{"formula": "manganese mononitride", "sg": "No. 139", "case": "(100)-plane biaxial strain: -1%", "xc": "LDA", "electronic DOS in a window of about ±0.4 eV centered on the Fermi energy [states/eV per atom]": 0.772, "largest single-site spin moment (m_max) [μ_B]": 2.562, "observed": "unstrained MnN (θ, tetragonally distorted rocksalt, I4/mmm): ordered moment = 3.3 μB (for Mn, 298 K, neutron powder diffraction)"}
{"formula": "NbNiB4", "sg": "No. 65", "case": "in the ZrNiB4 lattice", "xc": "TM", "electronic DOS in a window of about ±0.4 eV centered on the Fermi energy [states/eV per atom]": 0.409}
{"formula": "LiPdCu6", "sg": "P4/nmm", "case": "2 + 2 superlattice", "xc": "HSE06", "electronic DOS in a window of about ±0.4 eV centered on the Fermi energy [states/eV per atom]": 0.226}
{"formula": "FeIr3", "sg": "No. 123", "xc": "LDA (VWN)", "electronic DOS in a window of about ±0.4 eV centered on the Fermi energy [states/eV per atom]": 1.125, "largest single-site spin moment (m_max) [μ_B]": 1.957}
{"formula": "MgCd5Pt4Au2", "sg": "I4/mmm", "xc": "r2SCAN+SOC", "electronic DOS in a window of about ±0.4 eV centered on the Fermi energy [states/eV per atom]": 0.273, "excess enthalpy over a mechanical mixture of P4/mmm Mg3Pt2Au and P4/mmm Cd3Pt2Au [meV per atom]": -4.495}